PBEsol with spin–orbit coupling predicts that YRhSn (P6̄2m, No. 189) has a maximum phonon energy of 26 meV.
PBEsol on HSE06 bands with spin–orbit coupling predicts that hole transport in wurtzite gallium(III) phosphide has a maximum phonon energy of 48 meV.
r²SCAN gives Ti₄GaC₃ MAX phase a maximum phonon energy of 90 meV.
PBEsol with spin–orbit coupling gives Hf₆PtAl₂ (P6̄2m, No. 189) a maximum phonon energy of 39 meV.
r²SCAN predicts that AlB2-type niobium diboride (P6/mmm, No. 191) has a maximum phonon energy of 100 meV.
r²SCAN gives L21 MgNi₂Sb a maximum phonon energy of 36 meV.
r²SCAN gives ordered Mg₀.₇₅Zn₀.₂₅Pd (I4/mmm, No. 139) a maximum phonon energy of 42 meV.
r²SCAN gives V₃AlC₂ (P6₃/mmc, No. 194) a maximum phonon energy of 92 meV.
r²SCAN gives Pd₅SnSi (P4/mmm, No. 123) a maximum phonon energy of 44 meV.